r²SCAN+rVV10 gives Ag3AlTe4 (space group I-42m) a stiffness coefficient c11 of 51.6 GPa, a stiffness coefficient c12 of 49.1 GPa, a stiffness coefficient c13 of 46.7 GPa, a stiffness coefficient c33 of 60.3 GPa, a stiffness coefficient c44 of 9.7 GPa and a stiffness coefficient c66 of 10.8 GPa.
PET-OMAD-S (machine-learned potential) predicts that ordered In0.25Ga0.75P0.25Sb0.75 (space group P3m1) (-3% uniaxial strain parallel to [1-100]) has an atomic volume of 27.4 Å3/atom.